GaSiF5 (Immm, No. 71) / r2SCAN meta-GGA (remark: has imaginary modes; without LO-TO splitting) / highest Γ-point phonon frequency 806 1/cm
NaSn3SbTe5 (R3m) / r2SCAN+rVV10 / energy spacing of the two uppermost valence bands 0.38 eV
Ba2SrNb2As4 (C2/m, No. 12) / r2SCAN meta-GGA (remark: the magnetic order is undecided) / net spin moment 0.0 μB/atom
Tc(SO4)2 (C2/c, No. 15) / r2SCAN+rVV10 / E_above_hull 11 meV per atom / cohesive energy 4.59 eV per atom / crystal density 3.28 g/cc